First-principles data

Formula & Symmetry & Functional & Result \\
\hline
IrO$_{4}$Rh & P2$_{1}$/c, no. 14 & r2SCAN & energy above the convex hull of competing phases 6 meV/atom; total density of states (TDOS) at E$_{F}$ 0.53 per eV per atom \\
Cu$_{2}$GeS$_{4}$Zr & Pm, no. 6 & r2SCAN & energy above the convex hull of competing phases 52 meV/atom \\
OsPdAs4 & Fdd2 & r2SCAN+rVV10 & energy above the convex hull of competing phases 24 meV/atom \\
AcBaGaSi$_{3}$ & P3m1, no. 156 & r2SCAN & energy above the convex hull of competing phases 23 meV/atom; total density of states (TDOS) at E$_{F}$ 0.40 per eV per atom \\